DFT results

Within DFT (r2SCAN), Sc$_{2}$KI$_{6}$ in P-31m, trigonal is found to have a unit-cell volume of 381.8 Å³ and a number of formula units Z of 1.